Br$_{4}$CHg$_{4}$ (space group I4/mmm, #139)
functional: LDA
volume of the unit cell: 361.7 Å³
number of formula units Z: 2
volume per atom: 20.09 Å³

Li5CuO3 (space group P3m1)
functional: r2SCAN
unit cell volume: 76.41 Å³
number of atoms in the cell: 9